DFT results

1. TlSnP (P6_3mc): r2SCAN+rVV10 magnetic moment 0.00 μB per formula unit
2. Co2PtNi2Al5 (Amm2): DFT-PBEsol magnetic moment 0.32 μB per formula unit
3. Cu2HfCl6 (R-3): HSE06+D3 magnetic moment 0.00 μB per formula unit
4. RbNa3O2 (P2_1/m): DFT-r2SCAN magnetic moment 0.00 μB per formula unit